Formula; Symmetry; Case; measured; Method; Remark; Result
Mg2InGa; Fm-3m; -; -; DFT (r2SCAN); -; E_f -0.09 eV/atom
Ga3Ru; P4_2/mnm; -; -; HSE06 + spin-orbit coupling; -; "intrinsic carrier concentration at 600 K 3.8e+16 cm^-3; intrinsic carrier concentration at 900 K 1.2e+18 cm^-3"
GaPdSrBa; R3m; -; -; r2SCAN+rVV10; -; "ε2 at 3 eV excluding the intraband (Drude) term 3.4; ε2 at 5 eV excluding the intraband (Drude) term 2.7"
rutile stannic oxide; P4_2/mnm; hole carriers; -; PBEsol on HSE06 bands; -; "total DOS mass md* at room temperature 1.5 mₑ; effective density of states (300 K) 4.5 ×10¹⁹ per cm³; modelled thermopower at room temperature for a carrier density of 1 × 10¹⁸ cm⁻³ 490 μV K⁻¹; highest model-predicted power factor (PF) at room temperature 3.9 μW/(cm K²); high-frequency dielectric constant 4.00; static dielectric constant ε0 11.9"
Zn6ScY2; P6/mmm; -; -; DFT (r2SCAN); -; electronic density of states at the Fermi level N(EF) 0.56 per eV per atom
CaK4Br6; R-3c; -; -; r2SCAN+rVV10; -; "E_hull 8 meV per atom; cohesive energy 3.42 eV/atom; ρ 3.06 g/cm³"
Cr2Mo3V2; C2/m; -; -; DFT (r2SCAN); -; electronic density of states at the Fermi level N(EF) 0.38 per eV per atom
ordered Cu3In0.5Ga0.5; P-6m2; -; -; DFT (r2SCAN); -; "cell length a 5.310 Å; unit-cell parameter c 4.261 Å"
SrRhZn3; P4/nmm; -; -; DFT (r2SCAN); -; "shortest Rh–Zn distance 2.45 Å; shortest Sr–Zn distance 3.32 Å"
SrCaMg2Sn2; P3m1; holes; -; HSE06 + spin-orbit coupling; -; "thermoelectric power (TEP) at room temperature with doping of 1e+18 per cubic centimetre -24 μV K⁻¹; thermoelectric power (TEP) at room temperature with doping of 1e+19 per cubic centimetre -24 μV K⁻¹; thermoelectric power (TEP) at room temperature with doping of 1e+20 per cubic centimetre -20 μV K⁻¹; thermoelectric power (TEP) at room temperature with doping of 1e+21 per cubic centimetre 19 μV K⁻¹"
rock-salt gallium(II) telluride; -; under uniaxial strain of +1% in the [110] direction, other dimensions fixed; -; LAK; -; "density of states N(E) averaged over approximately EF ± 0.2 eV 0.426 states/eV per atom; average band velocity magnitude at EF 10.71 10⁵ m/s; strain energy 0.806 meV per atom; uniaxial stress (tension positive) 0.864 GPa"
Al4SnS7; Pmn21; -; -; hybrid DFT (HSE06); -; "computed min. direct gap 3.92 eV; computed band gap with SOC 3.79 eV; computed direct gap Eg,dir with spin-orbit coupling included 3.85 eV"
NaPuMoO8S; I-4; -; -; r2SCAN+U; -; net spin moment 0.42 Bohr magnetons per atom
praseodymium hexaboride (PrB6); Pm-3m; -; a = 4.133 Å; DFT (PBE); -; cell length a 4.146 Å
Zn6Sr4F19; I23; -; -; DFT (r2SCAN); -; "4d-projected local density of states at the Fermi level per eV per strontium atom 0.017; 3d-projected local density of states at the Fermi level per eV per zinc atom 0.001; 2p-projected local density of states at the Fermi level per eV per fluorine atom 0.016"
TiK2Cs2O4; I-42m; -; -; r2SCAN+rVV10; -; "average volume of cesium atoms by Bader partitioning 41.1 Å^3; average volume of potassium atoms by Bader partitioning 21.0 Å^3; average volume of titanium atoms by Bader partitioning 8.7 Å^3; average volume of oxygen atoms by Bader partitioning 21.5 Å^3"
Pnma PtSi(101) on Pm-3m KMgH3(110); -; -; -; r2SCAN+rVV10; -; "shortest nearest-neighbour distance across the interface 1.64 Å; interface dipole (ID) 1.25 eV"
Y2Co3P4; P-4m2; -; -; DFT (r2SCAN); -; "ε2 at 0.5 eV excluding the intraband (Drude) term 51; ε2 at 0.75 eV excluding the intraband (Drude) term 39; ε2 at 1 eV excluding the intraband (Drude) term 23; ε2 at 1.25 eV excluding the intraband (Drude) term 18; ε2 at 1.5 eV excluding the intraband (Drude) term 17; ε2 at 2 eV excluding the intraband (Drude) term 15"
IrInCa2O6; P2_1/c; -; -; DFT (r2SCAN); -; average volume per atom 12.2 Å³ per atom
BaHfTa2O8; P-3m1; -; -; SCAN; -; computed minimum direct energy gap 5.247 eV
Au4Mg2YBa; R-3m; -; -; DFT (r2SCAN); -; "plasma frequency 4.34 eV; root mean square (RMS) electron velocity on the Fermi surface 5.77 ×10⁵ m/s; resistivity–mean free path product (ρλ) 16.4 ×10⁻¹⁶ Ω m²; minimum unscreened plasma frequency 2.79 eV; Drude plasma energy (maximum over directions) 4.94 eV; ρ × λ (best axis) 13.2 ×10⁻¹⁶ Ω m²"
Ga5As2PS3; Pmm2; electron transport; -; r2SCAN + spin-orbit coupling; -; "thermoelectric power (TEP) at room temperature with doping of 1e+18 per cubic centimetre -317 μV K⁻¹; thermoelectric power (TEP) at room temperature with doping of 1e+19 per cubic centimetre -158 μV K⁻¹; thermoelectric power (TEP) at room temperature with doping of 1e+20 per cubic centimetre -58 μV K⁻¹"
C15H13NO2; P-1; -; -; r2SCAN+rVV10 shifted to the HSE06 gap; -; "n(589 nm) at 18° from the a axis 1.64; index of refraction at 38° to the b-axis for a wavelength of 589 nm 2.01; index of refraction at 53° to the b-axis for a wavelength of 589 nm 3.68"
Ba2HfO4; I4/mmm; N on O's site, site 4c at 0 0.5 0; -; r2SCAN with HSE06 band edges; -; "zero-phonon transition energy for electron capture by the q = 0 defect 2.89 eV; ⟨ħω⟩ (e⁻ capture, initial q = 0) 46 meV"
Ba0.492Sr0.508O; Fm-3m; random alloy; -; DFT (r2SCAN); -; average volume per atom 19.2 Å³ per atom
ZnNiCoZr; F-43m; uniaxial strain ∥ [111]: +0.5%; -; DFT (r2SCAN); -; frequency of the lowest Γ-point optical mode (negative values denote imaginary frequencies) 160.4 cm^-1
LaS(100) [Fm-3m]/BaMg2P2(10-11) [P-3m1] junction; -; -; -; r2SCAN+rVV10; -; "shortest nearest-neighbour distance across the interface 2.54 Å; interface dipole (ID) -0.39 eV"
Tc2Ba4Na2O11; Amm2; -; -; DFT (r2SCAN); -; E_f -2.38 eV/atom
Cu2La2O5; Pbam; -; -; DFT (r2SCAN); -; "maximum local spin magnetic moment μ_spin within a sphere 0.51 Bohr magnetons; stabilization energy of the best altermagnetic state over the best competing magnetic state -94 meV per magnetic atom"
amorphous Ge48Se37Te15; -; -; -; r2SCAN with HSE06's shift; a learned potential made the glass; RI at 1550 nm 4.128
HgAg2GeTe4; I-4; electron transport; -; r2SCAN + spin-orbit coupling; The undoped crystal's own electrons and holes change the coefficient by 10 μV/K or more up to 10¹⁸ per cm³ at 300 K, up to 10¹⁹ at 600 K and up to 10²⁰ at 900 K, and the second set's often at heavier doping and lower temperature too. Those values hang on the gap, and on giving electrons and holes the same relaxation time. r2SCAN usually makes a gap too narrow. HSE06 gives these bands a gap of 0.33 eV; "thermoelectric power (TEP) at room temperature with doping of 1e+18 per cubic centimetre -85 μV K⁻¹; thermoelectric power (TEP) at room temperature with doping of 1e+19 per cubic centimetre -72 μV K⁻¹; thermoelectric power (TEP) at room temperature with doping of 1e+20 per cubic centimetre -64 μV K⁻¹"
Ag4Ba4Li2K2Po3Te9; Imm2; -; -; r2SCAN+rVV10; -; incompressibility 33 GPa